{"compound": "Zr-Zn-Ga compound Zr2ZnGa2", "space_group": "C2/m, No. 12", "method": "r2SCAN", "cell volume (20 atoms) [Å³]": 359.2}
{"compound": "TiSi4C5", "space_group": "I-4, No. 82", "method": "PET-OMAD-S (machine-learned potential)", "cell volume [Å³]": 218.2, "number of atoms in the cell": 20}
{"compound": "ZrCl3 (zirconium chloride)", "space_group": "P6_3/mcm, No. 193", "method": "HSE06", "cell volume (Z = 2) [Å³]": 271.3, "volume per atom [Å³]": 33.91}
{"compound": "MoO3 (molybdenum oxide)", "space_group": "Pm-3m, No. 221", "method": "LDA", "cell volume [Å³]": 53.34, "number of atoms in the cell": 4, "volume per atom [Å³]": 13.34}
{"compound": "Au-Al compound Au5Al3", "space_group": "Cmmm, No. 65", "method": "r2SCAN", "cell volume (16 atoms) [Å³]": 262.7, "volume per atom [Å³]": 16.42}
{"compound": "Cd2Zn2SeSTe2", "space_group": "P3m1, No. 156", "method": "PBEsol", "cell volume [Å³]": 216.0, "number of atoms in the cell": 8}
{"compound": "InGaSb2 (indium gallium antimonide)", "space_group": "P3m1, No. 156", "method": "PBEsol", "cell volume [Å³]": 379.4, "number of atoms in the cell": 12}
{"compound": "Cd-Sn-Pb-Bi compound Cd2SnPbBi4", "space_group": "I-4, No. 82", "method": "MS-B86bl", "cell volume (16 atoms) [Å³]": 627.6, "volume per atom [Å³]": 39.22}
{"compound": "Cs3Bi7O9Te3", "space_group": "P6_3, No. 173", "method": "r2SCAN", "cell volume (44 atoms) [Å³]": 1300}
{"compound": "Fe-Ga-Al compound Fe3GaAl", "space_group": "R-3m, No. 166", "method": "r2SCAN", "cell volume (hexagonal axes, Z = 6) [Å³]": 409.8}
{"compound": "WSeS", "space_group": "C2/m, No. 12", "method": "PBE+D3(BJ)", "cell volume (24 atoms) [Å³]": 449.3}
{"compound": "CuFeP (copper iron phosphide)", "space_group": "P-62m, No. 189", "method": "SevenNet-l3i5 (machine-learned potential)", "cell volume [Å³]": 107.0, "number of formula units Z": 3, "volume per atom [Å³]": 11.89}
{"compound": "VSnS4 (vanadium tin sulfide)", "space_group": "Imma, No. 74", "method": "PBEsol", "cell volume (24 atoms) [Å³]": 501.5}
{"compound": "Ti-Cu-Al compound Ti3Cu2Al", "space_group": "Fd-3m, No. 227", "method": "r2SCAN", "cell volume (96 atoms) [Å³]": 1440, "volume per atom [Å³]": 15.00}
{"compound": "Pu-Ir-Zn compound Pu2Ir2Zn", "space_group": "Immm, No. 71", "method": "r2SCAN", "cell volume [Å³]": 200.8, "number of atoms in the cell": 10}
{"compound": "Li4CdSb2", "space_group": "R3m", "method": "r²SCAN+rVV10", "cell volume (hexagonal axes) [Å³]": 427.4, "number of atoms in the cell": 21}